compound; symmetry; method; remark; result
In8P6AsSb; Cm; GGA-PBE; -; "unit cell volume 895.2 Å³; number of formula units Z 2"
triclinic FeVMoO7; P-1; r2SCAN+U; -; "unit cell volume 474.0 Å³; number of formula units Z 2"
monoclinic ordered As2Se1.5Te1.5; Cm; PET-OMat-S+D3(BJ) (machine-learned potential); -; unit cell volume (20 atoms) 500.8 Å³
orthorhombic LaLu2AlO6; Pmn2_1; MACE-MPA-0 (machine-learned potential); -; "volume of the unit cell 266.5 Å³; number of atoms in the cell 20"
orthorhombic MnAu5Cu6; Immm; GGA-PBEsol; -; "volume of the conventional unit cell 334.9 Å³; number of atoms in the cell 24; volume per atom 13.95 Å³"
hexagonal Ta5Os8Ir27; P-6m2; r²SCAN; -; cell volume V (Z = 1) 580.0 Å³
monoclinic GaCr3MoSe8; Cm; GGA-PBE; -; "unit cell volume 529.6 Å³; number of formula units Z 2"
monoclinic CaPbGa2O5; Cm; TM; doubtful: the cell isn't fully relaxed; "volume of the conventional unit cell 468.4 Å³; number of atoms in the cell 36"
Ga4SnSb2Se; I-42m; PET-OMAD-S (machine-learned potential); -; "cell volume 439.1 Å³; number of formula units Z 2"
tetragonal MgAg6Sn; P4/mmm; r²SCAN; -; cell volume V (8 atoms) 144.8 Å³
monoclinic MgZn3SeSTe2; Pm; GGA-PBEsol; -; "cell volume V 201.5 Å³; number of formula units Z 1"
orthorhombic CaO2; Cmcm; r²SCAN; -; "volume of the conventional unit cell (12 atoms) 168.7 Å³; volume per atom 14.06 Å³"
orthorhombic Ag2SiS3; Cmc2_1; r²SCAN; -; volume of the conventional unit cell (24 atoms) 509.8 Å³
K3Ag3As2; R-3m; r²SCAN; -; volume of the unit cell (hexagonal axes, Z = 3) 662.9 Å³
hexagonal BiBr3; P6_322; rev-vdW-DF2; -; volume of the unit cell (8 atoms) 271.8 Å³
trigonal Ca2Ga2Se2S3; P-3m1; HSE06; -; "conventional cell volume 229.0 Å³; number of atoms in the cell 9"